First-principles data

When Sr2ZrPt3Sb4 (space group P-4m2) is calculated with r2SCAN, the cell volume V (10 atoms) is 243.8 Å³.

We ran GFN1-xTB (tight binding) on Ti2TaNbSe8 (space group Cm) and found that its cell volume V is 519.0 Å³ and its number of formula units Z is 2.

We ran r2SCAN+U on U2Am3O10 (space group C2/m) and found that its cell volume V is 397.5 Å³ and its number of formula units Z is 2.

When ordered Sn0.25Ge0.75 (space group P-4m2) is calculated with PET-OMat-S (machine-learned potential), the cell volume V (4 atoms) is 108.0 Å³.

We ran r2SCAN on Be3(BO3)F3 (space group Cmc21) and found that its cell volume V (Z = 4) is 516.8 Å³ and its volume per atom is 12.92 Å³.

We ran LDA on SnBiSbTe4 (space group R3m) and found that its cell volume V (hexagonal axes) is 668.2 Å³, its number of formula units Z is 3 and its volume per atom is 31.82 Å³.

We ran HSE06 on InAl3P3Sb (space group Pmm2) and found that its cell volume V is 190.0 Å³, its number of formula units Z is 1 and its volume per atom is 23.74 Å³.

We ran PBE on Ag3BiSe3 (space group R3c) and found that its cell volume V (hexagonal axes) is 1078 Å³ and its number of atoms in the cell is 42.

When PtSe2 (space group C2/m) is calculated with rev-vdW-DF2, the cell volume V is 259.4 Å³ and the number of atoms in the cell is 12.

We ran PET-MAD-S 1.6 (machine-learned potential) on zinc blende GaP (space group F-43m) and found that its cell volume V (Z = 4) is 161.8 Å³.

When KLuS2 (space group R-3m) is calculated with r2SCAN+rVV10, the cell volume V (hexagonal axes) is 292.5 Å³ and the number of formula units Z is 3.

When Ca2HfMoO6 (space group Fm-3m) is calculated with rMS-RPBEl, the cell volume V (Z = 4) is 523.7 Å³.

When Ba2AcTaO6 (space group R3) is calculated with HSE06, the cell volume V (hexagonal axes, Z = 3) is 526.2 Å³.

We ran r2SCAN+rVV10 on Zn2NiRe2TeO14 (space group P-3) and found that its cell volume V (Z = 2) is 500.8 Å³.

We ran LDA on HgZnSeS (space group R3m) and found that its cell volume V (hexagonal axes) is 272.5 Å³, its number of formula units Z is 3 and its volume per atom is 22.71 Å³.

We ran LDA on Hf2Ta2Al3 (space group P6/mmm) and found that its cell volume V is 117.8 Å³ and its number of atoms in the cell is 7.